Calculated properties

Q: What does HSE12 give for a (100)-oriented surface of CoAg3Cu2 intermetallic (#12) (8.2-Å-thick slab) (remark: doubtful)?
A: The work function is 4.29 eV.

Q: What does r²SCAN give for a (100)-oriented surface of strontium gold germanide (SrAu3Ge) (#129) (SrAuGe termination above 2 Au)?
A: The work function is 3.28 eV.

Q: What does LDA give for a (11-20)-oriented WC-type ZrSe surface (5.3-Å-thick slab)?
A: The work function is 4.04 eV.

Task: estimate the r²SCAN result for a (100)-oriented L10 iron palladium surface (half a plane of Fe termination above Pd).
Answer: work function 4.35 eV

Q: What does GGA-PBEsol give for a (110)-oriented surface of zirconium aluminum molybdenum nitride (ZrAlMoN3) (#107) (6.5-Å-thick slab)?
A: The work function is 3.13 eV.

Task: estimate the r²SCAN result for a (221)-oriented γ′-TiCo3 surface.
Answer: work function 4.45 eV

Task: estimate the r²SCAN result for a (100)-oriented surface of calcium platinum silicide (CaPtSi) (#198) (Si termination above Ca).
Answer: work function 3.82 eV

Task: estimate the r²SCAN result for a (110) slab of GaSnBi intermetallic (about 12 Å thick, with aluminum in place of the outermost gallium).
Answer: work function 4.06 eV

Task: estimate the r²SCAN result for the (0001) surface of Mg2Rh3Te (P-3m1) (ending in half a plane of Te over Rh).
Answer: work function 4.48 eV

Task: estimate the r²SCAN result for a (211)-oriented A15 Mo3Pt surface (#223).
Answer: work function 4.44 eV

Q: What does r²SCAN give for a (110)-oriented surface of NbRhAu intermetallic (#107) (7.1-Å-thick slab)?
A: The work function is 4.79 eV.

Task: estimate the HISS result for a (100)-oriented Sc4SiPS2 surface (#119) (5.2-Å-thick slab).
Answer: work function 3.33 eV